Calculated properties

We ran r2SCAN meta-GGA on ZrPd5As (space group P4/mmm, #123) and found that its As 4p electron count per atom (filled states) is 3.6 and its occupied As 4p band center relative to the Fermi level is -4.94 eV.
We ran r2SCAN meta-GGA on a neutral P vacancy defect (Vac_{P}) (site 4 of 6) in In3Ga5P8 (space group Pmm2, #25) (32-atom host supercell, chemical potentials taken from the elemental phases) and found that its defect formation energy is 3.63 eV.
We ran r2SCAN meta-GGA on Sr8PdPtAu2 (space group P2/m, #10) and found that its elastic constant C44 is 13.4 GPa, its elastic constant C55 is 16.2 GPa, its elastic constant C66 is 10.1 GPa, its elastic constant C15 is 0.0 GPa, its elastic constant C25 is -0.2 GPa and its elastic constant C35 is -0.1 GPa.
When C5H4Cl2Cu3N3 (space group P21/m, #11) is calculated with r2SCAN + spin-orbit coupling (remark: The undoped crystal's own electrons and holes change the coefficient by 10 μV/K or more up to 10¹⁸ per cm³ at 600 K and up to 10²⁰ at 900 K, and the second set's often at heavier doping and lower temperature too. Those values, of which some even have their sign reversed, hang on the gap, and on giving electrons and holes the same relaxation time. r2SCAN usually makes a gap too narrow. HSE06 gives these bands a gap of 2.11 eV; The holes are so heavy that they may hop rather than move in bands, which the calculation assumes), the relaxation-time-normalized electrical conductivity of the undoped crystal along its most conductive axis at 600 K is 0.0030 ×10¹⁸ per Ω m s, the relaxation-time-normalized electrical conductivity of the undoped crystal along its most conductive axis at 900 K is 0.074 ×10¹⁸ per Ω m s, the second-highest principal conductivity over scattering time at 600 K without doping is 0.0016 ×10¹⁸ per Ω m s and the second-highest principal conductivity over scattering time at 900 K without doping is 0.035 ×10¹⁸ per Ω m s.